DFT results

BiTiSe2 [P2/c] was studied in DFT-r2SCAN, where its minimum Ti–Se interatomic distance equals 2.55 Å and its minimum Bi–Se interatomic distance equals 2.97 Å.

Pb2MnSnBr8 [P2/m] was studied in r2SCAN+U+rVV10, where its minimum Mn–Br interatomic distance equals 2.70 Å, its minimum Sn–Br interatomic distance equals 2.94 Å and its minimum Pb–Br interatomic distance equals 3.00 Å.

Within r2SCAN+U, CoThF6 [R-3] is found to have a minimum Co–F interatomic distance of 2.03 Å and a minimum Th–F interatomic distance of 2.24 Å.

Bi2FeO6 [P42/mnm] was studied in r2SCAN+U, where its minimum Fe–O interatomic distance equals 2.04 Å and its minimum Bi–O interatomic distance equals 2.15 Å.

Within DFT-r2SCAN, Y2Pt9In [P4/mmm] is found to have a minimum Pt–In interatomic distance of 2.83 Å, a distance between nearest platinum atoms of 2.83 Å and a minimum Y–Pt interatomic distance of 2.88 Å.

Within DFT-r2SCAN, Ba3(BO3)2 [C2/m] is found to have a minimum B–O interatomic distance of 1.38 Å and a minimum Ba–O interatomic distance of 2.63 Å.

FeTe2 [Pa-3] was studied in DFT-r2SCAN, where its minimum Fe–Te interatomic distance equals 2.77 Å.

Within DFT-r2SCAN, Na4HgPt3O8 [C2/m] is found to have a minimum Pt–O interatomic distance of 2.02 Å, a minimum Na–O interatomic distance of 2.21 Å and a minimum Hg–O interatomic distance of 2.27 Å.

Within DFT-r2SCAN, K3Rh3NpS8 [R-3m] is found to have a minimum Rh–S interatomic distance of 2.40 Å, a minimum Np–S interatomic distance of 2.67 Å and a minimum K–S interatomic distance of 3.13 Å.

Within DFT-r2SCAN, Y3Sn7 [Cmmm] is found to have a distance between nearest tin atoms of 2.97 Å and a minimum Y–Sn interatomic distance of 3.15 Å.

TaRh4Al5 [P4/mmm] was studied in DFT-r2SCAN, where its minimum Rh–Al interatomic distance equals 2.57 Å and its minimum Ta–Al interatomic distance equals 2.86 Å.

Within r2SCAN+rVV10, FrP7 [Pbcm] is found to have a distance between nearest phosphorus atoms of 2.13 Å and a minimum Fr–P interatomic distance of 3.65 Å.

RbPbCuF6 [Imma] was studied in DFT-r2SCAN, where its minimum Cu–F interatomic distance equals 1.88 Å, its minimum Pb–F interatomic distance equals 2.39 Å and its minimum Rb–F interatomic distance equals 2.82 Å.

Within r2SCAN+U, Sr3CrV2O9 [P-3m1] is found to have a minimum V–O interatomic distance of 1.86 Å, a minimum Cr–O interatomic distance of 1.96 Å and a minimum Sr–O interatomic distance of 2.71 Å.

Within DFT-r2SCAN, HfZrCS [P63mc] is found to have a minimum Hf–C interatomic distance of 2.28 Å, a minimum Zr–C interatomic distance of 2.33 Å and a minimum Hf–S interatomic distance of 2.66 Å.

Within DFT-r2SCAN, Zr2AlSi [Pmmn] is found to have a minimum Al–Si interatomic distance of 2.50 Å, a minimum Zr–Si interatomic distance of 2.78 Å and a minimum Zr–Al interatomic distance of 2.79 Å.

Cs2Ce2USe6 [C2/m] was studied in r2SCAN+rVV10, where its minimum U–Se interatomic distance equals 2.85 Å, its minimum Ce–Se interatomic distance equals 2.98 Å and its minimum Cs–Se interatomic distance equals 3.62 Å.

Within r2SCAN+rVV10, CsCeCuS3 [Cmcm] is found to have a minimum Cu–S interatomic distance of 2.29 Å, a minimum Ce–S interatomic distance of 2.71 Å and a minimum Cs–S interatomic distance of 3.48 Å.

CsLaZnSe3 [Cmcm] was studied in r2SCAN+rVV10, where its minimum Zn–Se interatomic distance equals 2.43 Å, its minimum La–Se interatomic distance equals 2.98 Å and its minimum Cs–Se interatomic distance equals 3.63 Å.

Sc6Co2Ru [Immm] was studied in DFT-r2SCAN, where its distance between nearest cobalt atoms equals 2.11 Å, its minimum Sc–Co interatomic distance equals 2.52 Å and its minimum Sc–Ru interatomic distance equals 2.65 Å.

Within DFT-r2SCAN, Sr2Pb2ErCu3O8 [P4/mmm] is found to have a minimum Cu–O interatomic distance of 1.84 Å, a minimum Pb–O interatomic distance of 2.16 Å, a minimum Er–O interatomic distance of 2.37 Å and a minimum Sr–O interatomic distance of 2.58 Å.

Within r2SCAN+U, TlTiVF6 [C2/c] is found to have a minimum Ti–F interatomic distance of 1.98 Å, a minimum V–F interatomic distance of 2.08 Å and a minimum Tl–F interatomic distance of 2.78 Å.

Within r2SCAN+rVV10, Rb2NbSe2S [C2/m] is found to have a minimum Nb–S interatomic distance of 2.37 Å, a minimum Nb–Se interatomic distance of 2.40 Å and a minimum Rb–Se interatomic distance of 3.35 Å.

Within r2SCAN+U+rVV10, TlMoBr6 [P-1] is found to have a minimum Mo–Br interatomic distance of 2.59 Å and a minimum Tl–Br interatomic distance of 2.79 Å.